{"formula": "chalcopyrite-type GeP2Zn", "xc": "PET-OMat-S (machine-learned potential)", "volume of the unit cell (16 atoms) [Å³]": 327.7}
{"formula": "trigonal Al3As2In3N4", "sg": "No. 156", "xc": "MACE-MPA-0 (machine-learned potential)", "unit cell volume (12 atoms) [Å³]": 206.5}
{"formula": "orthorhombic O2Si", "sg": "No. 63", "xc": "DFT-PBEsol", "unit cell volume (36 atoms) [Å³]": 640.1}
{"formula": "tetragonal Au2RhSc", "sg": "No. 123", "xc": "DFT-r2SCAN", "unit-cell volume [Å³]": 66.16, "number of atoms in the cell": 4}